Simulation summary

* SnPt<sub>2</sub>Sb<sub>3</sub> in Pm, #6: r²SCAN formation energy from the elements -0.52 eV atom⁻¹
* ordered Hf<sub>0.8</sub>Ti<sub>0.2</sub>N in I4/m, #87: r²SCAN μ_0M_s 0.042 T, spin polarisation at the Fermi level -8 %
* Nb<sub>2</sub>OF<sub>8</sub> in P2/c, #13, point defect F<sub>i</sub>, in the growth that favours it most: r²SCAN+rVV10 with HSE06 band edges E<sub>form</sub> at the VBM (q = 0) 1.96 eV, E<sub>form</sub> at the VBM (q = -1) 4.46 eV
* Cs2HfF6 in P-3m1: r²SCAN occupation n_5p per Cs atom 5.9, occupied Cs 5p band centre relative to the VBM -3.83 eV, occupation n_5d per Hf atom 1.5, occupied Hf 5d band centre relative to the VBM -1.80 eV, occupation n_2p per F atom 5.6, occupied F 2p band centre relative to the VBM -0.84 eV